Computed values

When Al5N4 (P3m1) is calculated with r²SCAN, the unit cell volume (72 atoms) is 808.6 Å³.